Computed values

| Formula | Symmetry | System | Method | Remark | Result |
|---|---|---|---|---|---|
| F3 Fr1 Pb1 | R3c, No. 161 | In_Pb center, 1 in 6 | PBEsol+SOC | - | total spin magnetic moment of the cell 0.973 μ_B; largest local spin magnetic moment μ_spin 0.367 μ_B; largest single-atom μ_orb (magnitude) 0.007 μ_B |
| C2 N4 Si1 | Pn-3m, No. 224 | Re_Si center, 1 in 8 | DFT (PBEsol) | - | total spin magnetic moment of the cell 1 μ_B; largest local spin magnetic moment μ_spin 0.325 μ_B |
| Ca1 Cu2 F8 Sr1 | I-4, No. 82 | In_Cu center (site 2 of 2), 1 in 8 | r²SCAN+D3(BJ) | - | total spin magnetic moment of the cell 6 μ_B; largest local spin magnetic moment μ_spin 0.774 μ_B |
| Ga7AlP4As4 | R3m | Cd substituting for Ga (site 2 of 7), 14.3% Cd | vdW-DF | doubtful: the k-mesh, or the interpolation on it, may be too coarse | total spin magnetic moment of the cell 0.137 μ_B; largest local spin magnetic moment μ_spin 0.096 μ_B |